- yttrium magnesium oxide (Y4MgO6) in Cmcm: DFT-r2SCAN unit cell volume 593.6 Å³, number of atoms in the cell 44
- Nd2GeO5 in P21/c: DFT-r2SCAN unit cell volume 464.6 Å³, number of atoms in the cell 32
- intermetallic MgScAg4 in F-43m: r2SCAN-L volume of the unit cell 468.2 Å³, number of formula units Z 4
- cotunnite TaON: DFT-r2SCAN conventional cell volume (12 atoms) 109.8 Å³, volume per atom 9.150 Å³
- intermetallic NiIn2 in Fm-3m: BLYP conventional cell volume (12 atoms) 258.3 Å³
- quartz-type GeO2: DFT (LDA) conventional cell volume (9 atoms) 116.5 Å³, volume per atom 12.94 Å³
- yttrium lutetium aluminum oxide (Y2LuAlO) in P4/mmm: MS0 unit cell volume (Z = 1) 102.9 Å³, volume per atom 20.59 Å³
- manganese palladium silicide (MnPdSi) in P-62m: DFT-r2SCAN conventional cell volume (Z = 3) 128.4 Å³
- ruthenium nickel silicide (Ru5NiSi6) in C2/m: MACE-MPA-0 (machine-learned potential) cell volume V 298.1 Å³, number of formula units Z 2
- Ge3 S8 Si1 in P21/m: optB86b-vdW cell volume V 539.5 Å³, number of formula units Z 2, volume per atom 22.48 Å³
- intermetallic YScAu2Pb2 in P3m1: DFT-PBEsol conventional cell volume 138.5 Å³, number of atoms in the cell 6, volume per atom 23.08 Å³
- lithium aluminum gallium carbide (Li2AlGaC2) in P-4m2: DFT (LDA) volume of the unit cell 57.18 Å³, number of formula units Z 1, volume per atom 9.530 Å³
- As2 Ga1 In3 N2 in Cm: BEEF-vdW unit cell volume (16 atoms) 335.3 Å³, volume per atom 20.96 Å³
- indium gallium aluminum phosphide (In3Ga2AlP6) in C222: DFT-r2SCAN volume of the unit cell 550.1 Å³, number of formula units Z 2, volume per atom 22.92 Å³
- intermetallic Ru2Cu in P63/mmc: TPSS unit cell volume (Z = 2) 79.07 Å³
- Al1 Bi1 Ga1 P1 in Ima2: DFT-PBE unit cell volume (32 atoms) 849.1 Å³
- Al1 As4 In4 P1 in Imm2: PET-OMat-S (machine-learned potential) unit-cell volume 551.8 Å³, number of formula units Z 2
- C24 Co1 Cs7 Mg4 Mn3 N24 Tl1 in R3m: DFT-r2SCAN volume of the unit cell (hexagonal axes, 192 atoms) 3418 Å³
- As1 B2 Ga2 N3 in Cm: DFT-r2SCAN conventional cell volume 169.2 Å³, number of atoms in the cell 16
- strontium chromium osmium oxide (Sr2CrOsO6) in P21/m: r2SCAN+U cell volume (20 atoms) 238.6 Å³
- calcium vanadium oxide (CaV2O6) in C2/m: MACE-MPA-0 (machine-learned potential) (remark: doubtful: it relaxed to a cell whose proportions differ from the given one's by over 8%) volume of the unit cell (18 atoms) 291.6 Å³
- Al4 As1 P3 in Amm2: PET-OMat-S (machine-learned potential) cell volume (16 atoms) 344.1 Å³
- niobium silicide (Nb3Si) in I-4: MACE-MPA-0 (machine-learned potential) volume of the unit cell (32 atoms) 546.7 Å³, volume per atom 17.08 Å³
- WRu2Zn in Fm-3m: DFT-r2SCAN conventional cell volume 224.5 Å³, number of formula units Z 4
- hafnium vanadium phosphide (Hf3V4P4) in Immm: DFT-r2SCAN unit cell volume 324.3 Å³, number of atoms in the cell 22, volume per atom 14.74 Å³
- β1-Cu3Al in Fm-3m: AM05 unit cell volume (16 atoms) 192.1 Å³
- KAlTe2 in P42/m: SCAN+rVV10 unit-cell volume (8 atoms) 371.8 Å³
- Ba3SrNb2O9 in P-3m1: DFT-r2SCAN volume of the conventional unit cell (15 atoms) 235.0 Å³
- LaPt4Bi12 in Im-3: r2SCAN+rVV10 unit cell volume (Z = 2) 976.1 Å³
- rubidium potassium niobium oxide (RbKNb2O6) in R3m: DFT-PBEsol unit-cell volume (hexagonal axes) 393.8 Å³, number of formula units Z 3
- scandium tungsten germanide (ScW2Ge) in P42/n: DFT-r2SCAN cell volume (32 atoms) 537.9 Å³, volume per atom 16.81 Å³
- KAg2SbS3 in P-1: vdW-DF2 volume of the conventional unit cell (28 atoms) 782.0 Å³